Simulation summary

Task: estimate the r2SCAN+rVV10 result for the interface between Cu(001) and TiO2(101) (anatase type) (remark: this method failed a lab check: a work of adhesion's change between two substrates).
Answer: work of separation (WoS) 1.03 J/m², work of adhesion Wad (at most 2γ_metal) 1.03 J/m² and equilibrium wetting angle θeq 119 degrees

Q: What does r2SCAN+rVV10 give for the interface between Sn(100) and lithium metasilicate-type Li2SiO3(100) (remark: this method failed a lab check: a work of adhesion's change between two substrates)?
A: The work of separation (WoS) is 0.32 J/m², the work of adhesion Wad (at most 2γ_metal) is 0.32 J/m² and the equilibrium wetting angle θeq is 118 degrees.

Q: What does r2SCAN+rVV10 give for TaN(10-10) [P-62m] on top of δ-Ni2Si(100)?
A: The work of interfacial separation is 3.74 J/m², the shortest interatomic distance across the interface is 1.86 Å and the work function difference (TaN minus Ni2Si) is -0.73 eV.

Task: estimate the r2SCAN+rVV10 result for tetragonal ZrO2(101) on top of orthorhombic AgCu2PS4(010).
Answer: work of interfacial separation 0.62 J/m², shortest interatomic distance across the interface 2.03 Å and interface dipole (ID) -0.26 eV